Simulation summary

r2SCAN+rVV10 run on eta-Zn2Ti4N finished: unit cell volume = 1530 Å³, number of formula units Z = 16
PET-OMat-S (machine-learned potential) run on Al3Zr4C6 (P63/mmc) finished: volume of the unit cell (Z = 2) = 322.7 Å³
SevenNet-l3i5 (machine-learned potential) run on Ni2PtFe (Pmmm) finished: unit cell volume = 49.41 Å³, number of atoms in the cell = 4
r2SCAN+D3(BJ)-ATM run on K2HSeI (P21/m) finished: unit cell volume (Z = 2) = 323.5 Å³, volume per atom = 32.35 Å³
r2SCAN meta-GGA run on In3Au8Ca (R3m) finished: unit cell volume (hexagonal axes) = 737.3 Å³, number of atoms in the cell = 36, volume per atom = 20.48 Å³
r2SCAN+rVV10 run on V8MoW3Ni4 (I4/mmm) finished: cell volume = 418.9 Å³, number of atoms in the cell = 32
r2SCAN meta-GGA run on Fe6BP (C2) finished: unit cell volume (Z = 4) = 341.4 Å³
r2SCAN meta-GGA run on SnK2Si3As6 (C2/c) finished: cell volume (96 atoms) = 2577 Å³
r2SCAN meta-GGA run on Zn17Mg2 (R-3m) finished: unit-cell volume (hexagonal axes, Z = 3) = 869.8 Å³, volume per atom = 15.26 Å³
r2SCAN+rVV10 run on AlSiTe (C2/m) finished: unit cell volume (Z = 4) = 325.5 Å³, volume per atom = 27.12 Å³
HSE06 hybrid DFT run on MnCo4Tl2In (Pmmm) (remark: doubtful: the cell isn't fully relaxed) finished: volume of the unit cell = 138.0 Å³, number of formula units Z = 1
r2SCAN+rVV10 run on ScK2Sb3Se4 (R-3m) finished: volume of the unit cell (hexagonal axes) = 834.3 Å³, number of formula units Z = 3
SevenNet-0 (machine-learned potential) run on CaTa2O6 (Fm-3m) finished: cell volume (36 atoms) = 499.9 Å³, volume per atom = 13.88 Å³
HSE06 hybrid DFT run on InGaAl2N4 (Pm) finished: cell volume = 94.24 Å³, number of formula units Z = 1
DFT (PBE) run on Au2P3TeI2 (Pm) finished: volume of the conventional unit cell = 228.5 Å³, number of atoms in the cell = 8, volume per atom = 28.56 Å³
PET-MAD-S 1.6 (machine-learned potential) run on SiGe5Sb8 (Pm) finished: unit cell volume = 442.6 Å³, number of formula units Z = 1
r2SCAN+U run on VFeO3 (Pna21) finished: unit cell volume (Z = 4) = 196.8 Å³, volume per atom = 9.840 Å³
r2SCAN meta-GGA run on Pu2C3-type lutetium sesquicarbide finished: cell volume = 510.3 Å³, number of formula units Z = 8
PET-OMAD-S (machine-learned potential) run on AlGa2P2N (I-4m2) finished: conventional cell volume (Z = 2) = 203.1 Å³, volume per atom = 16.93 Å³
PET-OMat-S (machine-learned potential) run on Hg2CdZn3S6 (P1) finished: volume of the unit cell = 278.5 Å³, number of atoms in the cell = 12
r2SCAN+D3(BJ) run on Cu2Sb2O2SSe (P4mm) finished: unit cell volume (8 atoms) = 123.5 Å³, volume per atom = 15.44 Å³
DFT (PBE) run on ordered Ga0.5Al0.5Sb (C2) finished: unit cell volume = 241.0 Å³, number of atoms in the cell = 8, volume per atom = 30.12 Å³
DFT (PBEsol) run on Bi4Sc5Te (I4/m) finished: conventional cell volume (20 atoms) = 516.3 Å³, volume per atom = 25.81 Å³
DFT (PBEsol) run on cubic perovskite BaNbO3 (Pm-3m) finished: unit cell volume (5 atoms) = 67.57 Å³, volume per atom = 13.51 Å³